Li5PuO5 [No. 12] was studied in r2SCAN+U, where its nearest-neighbour bond length d(Li–O) equals 1.92 angstrom and its nearest-neighbour bond length d(Pu–O) equals 2.07 angstrom.
Pt3Rh2Se10 [No. 164] was studied in r2SCAN+rVV10, where its nearest-neighbour bond length d(Rh–Se) equals 2.47 angstrom and its nearest-neighbour bond length d(Pt–Se) equals 2.51 angstrom.
Within DFT-r2SCAN, Ca4MgRh [No. 15] is found to have a nearest-neighbour bond length d(Ca–Rh) of 2.86 angstrom and a nearest-neighbour bond length d(Ca–Mg) of 3.41 angstrom.
Y6SnTe5 [C2/m] was studied in r2SCAN+rVV10, where its nearest-neighbour bond length d(Y–Sn) equals 2.99 angstrom and its nearest-neighbour bond length d(Y–Te) equals 3.08 angstrom.
Within DFT-r2SCAN, Sc4CoTe [No. 11] is found to have a nearest-neighbour bond length d(Sc–Co) of 2.46 angstrom and a nearest-neighbour bond length d(Sc–Te) of 2.94 angstrom.
VNiZn [No. 59] was studied in DFT-r2SCAN, where its nearest-neighbour bond length d(V–Ni) equals 2.49 angstrom and its nearest-neighbour bond length d(Ni–Zn) equals 2.51 angstrom.
TiPd8Cu2 [C2/m] was studied in DFT-r2SCAN, where its nearest-neighbour bond length d(Pd–Cu) equals 2.65 angstrom and its nearest-neighbour bond length d(Ti–Pd) equals 2.66 angstrom.
CsCeSiS4 [No. 62] was studied in r2SCAN+rVV10, where its nearest-neighbour bond length d(Si–S) equals 2.10 angstrom, its nearest-neighbour bond length d(Ce–S) equals 2.86 angstrom and its nearest-neighbour bond length d(Cs–S) equals 3.48 angstrom.